Hg$_{2}$SiSr$_{5}$ in I4/mcm, No. 140 by DFT-r2SCAN -> unit cell volume 1133 Å³, number of formula units Z 4, volume per atom 35.41 Å³
PbFCl-type bismuth oxybromide by revPBE+D3 -> unit cell volume (6 atoms) 123.4 Å³
I$_{4}$MnTi in R$\bar{3}$m, No. 166 by r2SCAN+U+rVV10 -> unit cell volume (hexagonal axes) 617.0 Å³, number of formula units Z 3
CuGaO$_{2}$ in C2/m, No. 12 by DFT-r2SCAN -> unit cell volume 87.77 Å³, number of formula units Z 2, volume per atom 10.97 Å³